thallium thorium selenide Tl4ThSe4 (C2/m) | r²SCAN+rVV10 | energy above hull (E_hull) 0.0 meV/atom | cohesive energy Ec 3.95 eV/atom | mass per unit volume 8.10 g/cc | E_form (SOC) -0.948 eV/atom